Calculated properties

Compound  Space group  Functional  Result
ReNi4  I4/m, tetragonal  HISS+SOC  unit cell volume (Z = 2) 109.2 Å³; volume per atom 10.92 Å³
In2TeSe  P63mc  PBEsol+D3  unit cell volume 253.8 Å³; number of formula units Z 2
LiV2O5  Pnma  DFT-r2SCAN  unit cell volume 374.5 Å³; number of atoms in the cell 32
Nb  Im-3m  PW91  unit cell volume 36.08 Å³; number of atoms in the cell 2; volume per atom 18.04 Å³
zirconium monosulfide  P4/nmm, tetragonal  DFT-r2SCAN  unit cell volume (4 atoms) 72.00 Å³; volume per atom 18.00 Å³
Cr8C5P3  C2, monoclinic  DFT-PBEsol  unit cell volume (Z = 2) 296.3 Å³
CsNbN2  Pbca, orthorhombic  DFT-r2SCAN  unit cell volume 1355 Å³; number of formula units Z 16; volume per atom 21.17 Å³
SrIr2InSn  P4/nmm, tetragonal  DFT-r2SCAN  unit cell volume 221.9 Å³; number of atoms in the cell 10; volume per atom 22.19 Å³
WCu2Al  Fm-3m, cubic  DFT-PBEsol  unit cell volume 212.5 Å³; number of formula units Z 4
BaSrHf2O6  Pmm2, orthorhombic  DFT-PBE  unit cell volume 145.9 Å³; number of formula units Z 1
Ag2HgSiSe4  I-42m, tetragonal  r2SCAN+rVV10  unit cell volume 406.6 Å³; number of formula units Z 2; volume per atom 25.41 Å³
Ca3SeSi2C  Cmmm, orthorhombic  SevenNet-l3i5 (machine-learned potential)  unit cell volume (14 atoms) 404.3 Å³
3R-WS2  R3m  DFT (LDA)  unit cell volume (hexagonal axes) 153.4 Å³; number of atoms in the cell 9
Pb2Si  Imma, orthorhombic  MACE-MPA-0 (machine-learned potential)  unit cell volume (Z = 4) 394.0 Å³; volume per atom 32.83 Å³
CsHgInCl6  P312, trigonal  DFT-r2SCAN  unit cell volume (Z = 1) 311.8 Å³
AgCuRhO4  Imma  DFT-r2SCAN  unit cell volume 332.4 Å³; number of atoms in the cell 28; volume per atom 11.87 Å³
Cu2SbPS8  C2, monoclinic  HSE06+D3(BJ)  unit cell volume (24 atoms) 560.4 Å³
L21 TiCo2Al  -  DFT-PBEsol  unit cell volume 190.9 Å³; number of formula units Z 4
Mn3Ni9Ga4  P4/mmm, tetragonal  DFT-r2SCAN  unit cell volume (16 atoms) 188.2 Å³
BiIn2Te3  P-3m1  r2SCAN+rVV10  unit cell volume 188.6 Å³; number of formula units Z 1; volume per atom 31.44 Å³
Co3Mo2Al  P4/mmm, tetragonal  DFT-HSE06  unit cell volume (Z = 1) 71.86 Å³
Ga4SnSe7  Pc, monoclinic  r2SCAN+D4  unit cell volume 636.2 Å³; number of atoms in the cell 24
MgPt2Si2  C2/m, monoclinic  DFT-PBEsol  unit cell volume 163.5 Å³; number of atoms in the cell 10
Ni4Mg3In5  P-43m, cubic  DFT (LDA)  unit cell volume (12 atoms) 219.7 Å³